Computed values

La₂SnS₅ (Pbam) was studied in r2SCAN+rVV10, where its magnetic moment per formula unit equals 0.00 μB.

Within rSCAN, PVO₄ (I4₁/amd) (remark: another spin order may be lower) is found to have a magnetic moment of 2.00 μB/formula unit.

Within rev-vdW-DF2, Mo₂VS₆ (C2/m) is found to have a net moment per formula unit of 0.16 μB.

MnTeF (P3m1) was studied in r2SCAN+SOC (remark: not the ground state), where its net magnetic moment equals 4.43 μB per formula unit.

Within PBE0, Mg₈MnSc₁₅O₃₂ (C2/m) (remark: the magnetic order is undecided) is found to have a magnetic moment of 4.00 μB per formula unit.

CdAsP (Pna2₁) was studied in DFT (r2SCAN), where its magnetic moment equals 0.00 μB per formula unit.

Na₂SrO₂ (Fdd2) was studied in r2SCANh, where its net moment per formula unit equals 0.00 μB.

Within DFT (r2SCAN), Sr2Au3In2 (Cmcm) is found to have a magnetic moment of 0.00 μB per formula unit.

Within r2SCAN+rVV10, ZrSb (P213) is found to have a net moment per formula unit of 0.00 μB.

Within DFT (PBEsol), In₂B (P2₁/m) is found to have a total magnetic moment of 0.00 μB/formula unit.

LaTiTaO₆ (Cm) was studied in r2SCAN+rVV10, where its total magnetic moment equals 0.00 μB per formula unit.

ErFeRu (Imma) was studied in DFT (r2SCAN) (remark: 4f moments left out), where its total magnetic moment equals 2.72 μB per formula unit.

Cs2CoF6 (Fm-3m) was studied in SCAN, where its total magnetic moment equals 5.00 μB per formula unit.

MoNiSi (F4̄3m) was studied in DFT (PBE) (remark: another spin order may be lower), where its net moment equals 1.55 μB/formula unit.

Mn4O3S3 (R32) was studied in HSEsol, where its magnetic moment per formula unit equals 0.00 μB.

Within DFT (r2SCAN), Y₁₂Ni₆Sn (Im3̄) (remark: the magnetic order is undecided) is found to have a total spin moment of 1.74 μB/formula unit.

Within hybrid DFT (HSE06), Rb₂AgRuF₆ (Fm3̄m) (remark: another spin order may be lower) is found to have a magnetic moment of 1.0 μB/formula unit.

Within r2SCAN+rVV10, MnTaTe₄ (C2/m) is found to have a magnetic moment per formula unit of 4.04 μB.

Within DFT (r2SCAN), Cu₅Ge (P6̄2m) is found to have a magnetic moment per formula unit of 0.00 μB.

Within DFT (r2SCAN), Mg₃CrSe₄ (Pm3̄m) is found to have a net moment of 4.0 μB/formula unit.

Mn₂NCl (P3m1) was studied in DFT (PBEsol) (remark: another spin order may be lower), where its total magnetization equals 2.76 μB per formula unit.

Li7Nb2O9 (P-1) was studied in DFT (r2SCAN) (remark: the magnetic order is undecided), where its total spin moment per formula unit equals 1.00 μB.

PbCoTaO₅ (C2/c) was studied in DFT (r2SCAN), where its net magnetic moment equals 0.00 μB per formula unit.

LiZrPt₂ (Fm3̄m) was studied in DFT (r2SCAN), where its magnetic moment equals 0.00 μB/formula unit.